DFT results

We ran DFT-r2SCAN on Ca3FeO4F [I4/mcm] and found that its net magnetic moment is 0.00 μB per formula unit.
When Zr₅In₇Ga₅Sn₃ [No. 22] is calculated with DFT-r2SCAN, the net magnetic moment is 0.00 μB per formula unit.
When CdBi₃ [No. 229] is calculated with r2SCAN+rVV10, the net magnetic moment is 0.00 μB per formula unit.
We ran optPBE-vdW on Ni₂Pd₅ [No. 12] (remark: another spin order may be lower) and found that its net magnetic moment is 3.27 μB per formula unit.
When NiCo₁₆FeS₁₆ [No. 123] is calculated with DFT-r2SCAN, the net magnetic moment is 0.00 μB per formula unit.
When Na₂UTiO₆ [No. 146] is calculated with DFT-r2SCAN, the net magnetic moment is 0.00 μB per formula unit.
When Cd8Zn23PtTe32 [P-42m] is calculated with r2SCAN+rVV10, the net magnetic moment is 0.00 μB per formula unit.
When Mg2WSe5 [P21/c] is calculated with r2SCAN+rVV10, the net magnetic moment is 0.00 μB per formula unit.
We ran r2SCAN+rVV10 on Pt3VSe2Te6 [P3m1] (remark: another spin order may be lower) and found that its net magnetic moment is 1.50 μB per formula unit.
We ran DFT-r2SCAN on Ni₃Zn [No. 221] and found that its net magnetic moment is 1.46 μB per formula unit.
We ran DFT-HSE06 on Cu3HgZn2GaGeTe8 [P-4] and found that its net magnetic moment is 0.00 μB per formula unit.
We ran r2SCAN+rVV10 on NaSrHgBi [No. 129] and found that its net magnetic moment is 0.00 μB per formula unit.
When Ba3Bi2RuO9 [P-1] is calculated with r2SCAN+rVV10, the net magnetic moment is 0.00 μB per formula unit.
When HfTa₃Ni₂ [No. 42] is calculated with DFT-r2SCAN, the net magnetic moment is 0.00 μB per formula unit.
When ilmenite-type lithium metaarsenate is calculated with DFT-r2SCAN, the net magnetic moment is 0.00 μB per formula unit.
When WReSe2Te2 [P-6m2] is calculated with DFT-PBEsol, the net magnetic moment is 0.00 μB per formula unit.
When NbGaGe [No. 63] is calculated with DFT-r2SCAN, the net magnetic moment is 0.00 μB per formula unit.
When CaBe₅P₄ [No. 160] is calculated with DFT-r2SCAN, the net magnetic moment is 0.00 μB per formula unit.
When BaRhPd [Imma] is calculated with DFT-r2SCAN (remark: the magnetic order is undecided), the net magnetic moment is 0.35 μB per formula unit.
We ran r2SCAN+rVV10 on ScIn₃S₆ [No. 115] and found that its net magnetic moment is 0.00 μB per formula unit.
When LiSrEuPoO6 [Pc] is calculated with DFT-r2SCAN, the net magnetic moment is 6.0 μB per formula unit.
When TaIr₃Pd₂ [No. 164] is calculated with DFT-r2SCAN, the net magnetic moment is 0.00 μB per formula unit.
We ran DFT-r2SCAN on YCuGa [Imm2] and found that its net magnetic moment is 0.00 μB per formula unit.
We ran r2SCAN+U on Na2PbUF8 [Pmmm] and found that its net magnetic moment is 0.00 μB per formula unit.
We ran DFT-r2SCAN on Zr₂₆Pd₂₇Sn₂₅ [No. 146] (remark: the magnetic order is undecided) and found that its net magnetic moment is 2.00 μB per formula unit.
When L10 PtFe is calculated with r2SCAN+rVV10 (remark: not the ground state), the net magnetic moment is 0.00 μB per formula unit.
We ran DFT-PBE on NaMnF₄ [No. 14] and found that its net magnetic moment is 4.00 μB per formula unit.
When MnNi₃ [No. 123] is calculated with DFT-r2SCAN, the net magnetic moment is 0.00 μB per formula unit.
We ran DFT-r2SCAN on WMnPt6 [P4/mmm] and found that its net magnetic moment is 0.00 μB per formula unit.
When Ba2Sn3S8 [Pc] is calculated with DFT-HSE06, the net magnetic moment is 0.00 μB per formula unit.
We ran DFT-r2SCAN on Bi₂ScO₄Br [No. 123] and found that its net magnetic moment is 0.00 μB per formula unit.
We ran PBEsol+SOC on DyNiSb₂ [No. 129] (remark: other calculations of this phase find no net moment) and found that its net magnetic moment is 4.64 μB per formula unit.